## Cs3GeF7 [P4/mbm]
r2SCAN meta-GGA results
electron density of states mass: 0.56 m_e
effective density of conduction states at 300 K: 1.1e+19 per cm³
distance to the next conduction band: 1.10 eV
hole mass: 3.1 m_e
hole density of states mass: 16 m_e
effective density of valence states at 300 K: 1.6e+21 per cm³

## MgAlSi [Pnma]
r2SCAN meta-GGA results
superconducting gap: 0.030 meV
London penetration depth: 40 nm
coherence length: 4800 nm
Sommerfeld coefficient with phonon enhancement: 2.4 mJ/(K² mol of formula units)
states of both spins at Fermi level: 0.25 per eV per atom
plasma energy: 5.7 eV

## Ag2SnGeS4 [Pmn21], Sn on Ge's site, in the growth that favours it most
r2SCAN with HSE06 band edges results
formation energy with Fermi level at valence band top (charge 0): 0.26 eV
formation energy with Fermi level at valence band top (charge -1): 2.36 eV
formation energy with Fermi level at valence band top (charge -2): 3.93 eV

## Li2MgGeS4 [I-4]
G0W0 from r2SCAN (with r2SCAN's spin-orbit coupling added) results
calculated least direct gap by G0W0 with spin-orbit coupling: 5.11 eV
calculated excess of the least direct gap over the band gap by G0W0 with spin-orbit coupling: 0.12 eV

## Zn3P2(001)/Cs2Se3(010) junction
r2SCAN+rVV10 with HSE06 band edges results
valence offset (film less substrate): 1.43 eV
conduction offset (film less substrate): 0.96 eV

## V2AlC MAX phase [P63/mmc], (10-10) surface, ending in Al (out of V2Al) over 2 V (out of V2Al) and 2 C
r2SCAN meta-GGA results
work function: 4.31 eV

## gamma''-NbNi3 [I4/mmm]
r2SCAN meta-GGA results
lowest optical phonon at the zone centre (negative if imaginary): 180.8 cm⁻¹

## C12H12O6P2Pb [C2/c]
r2SCAN+rVV10 results
volume: 10.4 Å³ per atom

## IrCu2Ga [P4/mmm]
DFT (PBEsol) results
remark: doubtful: differences from other cells or methods may come from unequal k-meshes, smearings or other settings
lowest optical phonon at the zone centre (negative if imaginary): 133.3 cm⁻¹

## VCo2Pt2 [Cmcm]
r2SCAN meta-GGA results
field gradient Vzz (V): 1.18 ×10²¹ V/m²
quadrupole coupling size (V): 1.49 MHz
highest NQR line (V): 0.313 MHz

## Mo4As3 [C2/m]
r2SCAN meta-GGA results
volume: 15.9 Å³ per atom

## Sr4Se3S [R-3m]
r2SCAN+rVV10 shifted to the HSE06 gap results
onset of direct absorption at 1 per μm: 3.70 eV
calculated onset above band gap: 0.61 eV
onset of direct absorption at 10 per μm: 3.87 eV
direct absorption at 589 nm: 0.00 per μm
efficiency of an ideal solar cell 0.5 μm thick by direct absorption: 0.4 %

## Ca5Pb3 [P63mc]
r2SCAN meta-GGA results
volume: 33.3 Å³ per atom

## potassium manganese chloride [P4/mbm]
HSE06 hybrid DFT results
electronic permittivity: 2.95
refractive index: 1.72
birefringence: 0.005
reflectance below the gap: 0.070
electronic polarisability: 11.8 Å³ per formula unit

## quadruple perovskite CaCu3Fe4O12 [Im-3]
r2SCAN meta-GGA results
mean spins with what they induce (Fe): 4.32 μB

## CaSc4O6 [Cmcm]
r2SCAN meta-GGA results
resistivity times mean free path along worst axis: 156 ×10⁻¹⁶ Ω m²